DFT results

crystal  symmetry  functional  remark  result
hexagonal Ti$_{2}$PSn  P6$_{3}$/mmc, hexagonal  PET-MAD-S 1.6 (machine-learned potential)  -  Hill shear modulus 56.79 GPa; isotropic Young's modulus in the Voigt–Reuss–Hill (VRH) scheme 145.0 GPa; elastic stiffness c11 153.5 GPa; elastic stiffness c12 67.92 GPa; elastic stiffness c13 95.29 GPa; elastic stiffness c33 152.6 GPa
Pb2B2SiO7  P-421m  SevenNet-0 (machine-learned potential)  -  Hill shear modulus 58.09 GPa; isotropic Young's modulus in the Voigt–Reuss–Hill (VRH) scheme 151.8 GPa; elastic stiffness c11 223.8 GPa; elastic stiffness c12 92.00 GPa; elastic stiffness c13 86.97 GPa; elastic stiffness c33 200.6 GPa
hexagonal CoCrN$_{2}$  P6$_{3}$mc, hexagonal  PET-OMat-S (machine-learned potential)  -  Hill shear modulus 130.5 GPa; isotropic Young's modulus in the Voigt–Reuss–Hill (VRH) scheme 339.2 GPa; elastic stiffness c11 485.6 GPa; elastic stiffness c12 155.6 GPa; elastic stiffness c13 137.8 GPa; elastic stiffness c33 743.6 GPa
rhombohedral MgCdZnTe$_{3}$  R3m, rhombohedral  PET-OMAD-S (machine-learned potential)  -  Hill shear modulus 14.62 GPa; isotropic Young's modulus in the Voigt–Reuss–Hill (VRH) scheme 39.12 GPa; elastic stiffness c11 59.44 GPa; elastic stiffness c12 31.16 GPa; elastic stiffness c13 26.73 GPa; elastic stiffness c33 73.32 GPa
cubic PtS$_{2}$  Fd$\bar{3}$m, cubic  GGA-PBEsol  -  Hill shear modulus 26.67 GPa; isotropic Young's modulus in the Voigt–Reuss–Hill (VRH) scheme 68.77 GPa; elastic stiffness c11 76.24 GPa; elastic stiffness c12 43.45 GPa; elastic stiffness c44 36.95 GPa
Ga2TeSe  P3m1  PET-OMat-S+D3(BJ) (machine-learned potential)  -  Hill shear modulus 17.84 GPa; isotropic Young's modulus in the Voigt–Reuss–Hill (VRH) scheme 44.27 GPa; elastic stiffness c11 78.33 GPa; elastic stiffness c12 22.28 GPa; elastic stiffness c13 10.47 GPa; elastic stiffness c33 35.72 GPa
tetragonal ordered EuS$_{0.5}$Te$_{0.5}$  P4/mmm, tetragonal  MACE-MPA-0 (machine-learned potential)  -  Hill shear modulus 26.73 GPa; isotropic Young's modulus in the Voigt–Reuss–Hill (VRH) scheme 66.12 GPa; elastic stiffness c11 74.67 GPa; elastic stiffness c12 34.76 GPa; elastic stiffness c13 13.56 GPa; elastic stiffness c33 103.6 GPa
ZnSc$_{2}$O$_{4}$ spinel  -  rigid-ion Morse (force field)  -  Hill shear modulus 75.79 GPa; isotropic Young's modulus in the Voigt–Reuss–Hill (VRH) scheme 197.6 GPa; elastic stiffness c11 251.8 GPa; elastic stiffness c12 125.4 GPa; elastic stiffness c44 85.57 GPa; ν$_{VRH}$ 0.303
orthorhombic Ce$_{4}$Cu$_{3}$PtIn$_{2}$  Amm2, orthorhombic  PET-OMat-S (machine-learned potential)  -  Hill shear modulus 26.07 GPa; isotropic Young's modulus in the Voigt–Reuss–Hill (VRH) scheme 69.20 GPa; ω$_{max}$(Γ) of the simulation cell 166.2 cm⁻¹; energy of mixing ΔE$_{mix}$ (reference states: Ce$_{2}$Pt$_{2}$In and Ce$_{2}$Cu$_{2}$In, both in space group P4/mbm) -14.20 meV atom⁻¹; ν$_{VRH}$ 0.327; v$_{L}$ (polycrystal) 3.443 km s⁻¹
tetragonal LaYTi$_{2}$O$_{6}$  P4/mmm, tetragonal  MACE-MPA-0 (machine-learned potential)  -  Hill shear modulus 77.52 GPa; isotropic Young's modulus in the Voigt–Reuss–Hill (VRH) scheme 207.1 GPa; elastic stiffness c11 354.3 GPa; elastic stiffness c12 144.1 GPa; elastic stiffness c13 133.1 GPa; elastic stiffness c33 362.1 GPa
Hg₃STeSe  Cc, #9  BEEF-vdW  -  Hill shear modulus 11.41 GPa; isotropic Young's modulus in the Voigt–Reuss–Hill (VRH) scheme 30.96 GPa; ω$_{max}$(Γ) of the simulation cell 217.5 cm⁻¹; ν$_{VRH}$ 0.356; v$_{L}$ (polycrystal) 2.671 km s⁻¹; v$_{t}$ (polycrystal) 1.262 km s⁻¹
tetragonal SbAsO$_{4}$  I4$_{1}$/a, tetragonal  LDA  doubtful: the cell is unstable against strain in DFT  Hill shear modulus 37.35 GPa; isotropic Young's modulus in the Voigt–Reuss–Hill (VRH) scheme 103.3 GPa; elastic stiffness c11 213.3 GPa; elastic stiffness c12 156.2 GPa; elastic stiffness c13 100.5 GPa; elastic stiffness c33 193.3 GPa
Sr2Sc2O5  P4/mmm  GGA-PBEsol  -  Hill shear modulus 30.25 GPa; isotropic Young's modulus in the Voigt–Reuss–Hill (VRH) scheme 83.79 GPa; elastic stiffness c11 175.8 GPa; elastic stiffness c12 172.2 GPa; elastic stiffness c13 66.88 GPa
orthorhombic Mn$_{3}$Fe$_{4}$Co  Pmm2, orthorhombic  MEAM (force field)  -  Hill shear modulus 46.92 GPa; isotropic Young's modulus in the Voigt–Reuss–Hill (VRH) scheme 128.7 GPa; ω$_{max}$(Γ) of the simulation cell 280.6 cm⁻¹; energy of mixing ΔE$_{mix}$ (reference states: Mn$_{3}$Fe$_{5}$ and Mn$_{3}$Co$_{5}$, both in space group Pmm2) -28.86 meV atom⁻¹; ν$_{VRH}$ 0.371; v$_{L}$ (polycrystal) 5.420 km s⁻¹
orthorhombic BaAuGa  Pnma, orthorhombic  PET-MAD-S 1.6 (machine-learned potential)  -  Hill shear modulus 14.89 GPa; isotropic Young's modulus in the Voigt–Reuss–Hill (VRH) scheme 40.16 GPa; ω$_{max}$(Γ) of the simulation cell 140.1 cm⁻¹; ν$_{VRH}$ 0.349; v$_{L}$ (polycrystal) 2.720 km s⁻¹; v$_{t}$ (polycrystal) 1.312 km s⁻¹
orthorhombic Sr$_{2}$PdGa$_{3}$  Fmmm, orthorhombic  PET-MAD-S 1.6 (machine-learned potential)  -  Hill shear modulus 18.47 GPa; isotropic Young's modulus in the Voigt–Reuss–Hill (VRH) scheme 49.24 GPa; relative energy vs. the P$\bar{6}$m2 polymorph 50.47 meV atom⁻¹; ν$_{VRH}$ 0.333; v$_{L}$ (polycrystal) 3.699 km s⁻¹; v$_{t}$ (polycrystal) 1.851 km s⁻¹
trigonal RbAgHfF$_{6}$  P312, trigonal  GGA-PBEsol  -  Hill shear modulus 6.76 GPa; isotropic Young's modulus in the Voigt–Reuss–Hill (VRH) scheme 18.31 GPa; elastic stiffness c11 39.04 GPa; elastic stiffness c12 28.28 GPa; elastic stiffness c13 14.92 GPa
triclinic RbPH  P1, triclinic  SevenNet-0 (machine-learned potential)  doubtful: it relaxed to a cell whose proportions differ from the given one's by over 8%  Hill shear modulus 4.06 GPa; isotropic Young's modulus in the Voigt–Reuss–Hill (VRH) scheme 10.23 GPa; ν$_{VRH}$ 0.261; v$_{L}$ (polycrystal) 2.409 km s⁻¹; v$_{t}$ (polycrystal) 1.371 km s⁻¹; Θ$_{D}$ (elastic) 145.8 K
Cs2AgSb  Cmcm  Hartree-Fock  -  Hill shear modulus 4.53 GPa; isotropic Young's modulus in the Voigt–Reuss–Hill (VRH) scheme 11.96 GPa; ω$_{max}$(Γ) of the simulation cell 156.9 cm⁻¹; ν$_{VRH}$ 0.321; v$_{L}$ (polycrystal) 2.066 km s⁻¹; v$_{t}$ (polycrystal) 1.061 km s⁻¹
Ti5Ta4Ir  P4/mmm  MACE-MPA-0 (machine-learned potential)  -  Hill shear modulus 28.01 GPa; isotropic Young's modulus in the Voigt–Reuss–Hill (VRH) scheme 79.00 GPa; elastic stiffness c11 174.2 GPa; elastic stiffness c12 154.4 GPa; elastic stiffness c13 126.1 GPa; elastic stiffness c33 169.1 GPa
orthorhombic ZnCd$_{4}$S$_{2}$Se$_{3}$  Imm2, orthorhombic  PET-OMat-S (machine-learned potential)  -  Hill shear modulus 18.27 GPa; isotropic Young's modulus in the Voigt–Reuss–Hill (VRH) scheme 48.84 GPa; ν$_{VRH}$ 0.337; v$_{L}$ (polycrystal) 3.849 km s⁻¹; v$_{t}$ (polycrystal) 1.909 km s⁻¹; Θ$_{D}$ (elastic) 212.5 K
hexagonal Y$_{2}$Ni$_{2}$GeSi  P$\bar{6}$m2, hexagonal  PET-OMat-S (machine-learned potential)  -  Hill shear modulus 28.20 GPa; isotropic Young's modulus in the Voigt–Reuss–Hill (VRH) scheme 76.15 GPa; elastic stiffness c11 171.8 GPa; elastic stiffness c12 90.06 GPa; elastic stiffness c13 89.06 GPa; elastic stiffness c33 73.09 GPa
orthorhombic IrCu$_{2}$Al$_{3}$  Cmmm, orthorhombic  PET-OMat-S (machine-learned potential)  -  Hill shear modulus 51.29 GPa; isotropic Young's modulus in the Voigt–Reuss–Hill (VRH) scheme 137.9 GPa; ν$_{VRH}$ 0.344; v$_{L}$ (polycrystal) 5.121 km s⁻¹; v$_{t}$ (polycrystal) 2.494 km s⁻¹; Θ$_{D}$ (elastic) 350.9 K
MoGeSi  P4/mmm  PET-OMat-S (machine-learned potential)  -  Hill shear modulus 141.7 GPa; isotropic Young's modulus in the Voigt–Reuss–Hill (VRH) scheme 335.5 GPa; elastic stiffness c11 326.6 GPa; elastic stiffness c12 112.3 GPa; elastic stiffness c13 81.10 GPa; elastic stiffness c33 389.2 GPa